Simulation summary

r2SCAN+rVV10 predicts that (H3O)2HfF6 [C2/c] has an energy above the convex hull of 0.0 meV/atom, a cohesive energy per atom of 4.42 eV atom⁻¹, a mass per unit volume of 4.10 g/cm3 and a ΔHf (incl. SOC) of -2.300 eV atom⁻¹.
r²SCAN gives Rb2Pd(IO3)6 [R-3] an energy above the convex hull of 0.0 meV/atom, a cohesive energy per atom of 2.95 eV atom⁻¹, a mass per unit volume of 5.09 g/cm3 and a ΔHf (incl. SOC) of -0.562 eV atom⁻¹.